Calculated properties

Calculations on Cd<sub>2</sub>Ca<sub>3</sub>P<sub>4</sub> [C2/m] with DFT-LDA yield a unit cell volume of 377.9 Å³ and a number of formula units Z of 2.
Calculations on α-zinc metaphosphate with r2SCAN+rVV10 yield a unit cell volume of 402.8 Å³ and a number of formula units Z of 4.
With r2SCAN+D3(BJ)-ATM, we obtain for ZnCuAgSr [R3m] a unit cell volume (hexagonal axes) of 264.8 Å³ and a number of formula units Z of 3.
Calculations on BeNiFe<sub>14</sub>V<sub>4</sub>Ti<sub>4</sub>Si<sub>8</sub> [F-43m] with r2SCAN meta-GGA yield a unit cell volume of 1448 Å³ and a number of atoms in the cell of 128.
Calculations on Al<sub>3</sub>Rh<sub>5</sub> [Cmmm] with r2SCAN meta-GGA yield a conventional cell volume (Z = 2) of 216.3 Å³.
Calculations on ThS [P63/mmc] with r2SCAN meta-GGA yield a unit cell volume (4 atoms) of 95.48 Å³.
With r2SCAN meta-GGA, we obtain for WMo2N6 [P-62m] a volume of the unit cell of 85.23 Å³ and a number of formula units Z of 1.
With GGA-PBEsol, we obtain for B1 cadmium selenide a cell volume V of 178.4 Å³ and a number of atoms in the cell of 8.